Sr2(SO3)(SO4) (Cm), at 300 K by r2SCAN → volumetric heat capacity at constant volume 1.93 MJ/(m³ K)
rhombohedral ordered Hg0.5Cd0.5O (#166), for T = 300 K by r2SCAN → volumetric heat capacity at constant volume 2.15 MJ/(m³ K), cubic anharmonic force as a percentage of the harmonic force at classical thermal displacements 20
CaSe2O5 (Pbcn), at 300 K by r2SCAN → volumetric heat capacity at constant volume 1.96 MJ/(m³ K)
hexagonal Ca5(PO4)3F (#176), for T = 300 K by r2SCAN → volumetric heat capacity at constant volume 2.34 MJ/(m³ K)
hexagonal Cs3B6H12Se4Br (#186), for T = 300 K by r2SCAN → volumetric heat capacity at constant volume 1.32 MJ/(m³ K)
SrRuF6 (P-1), at 300 K by r2SCAN → volumetric heat capacity at constant volume 2.72 MJ/(m³ K)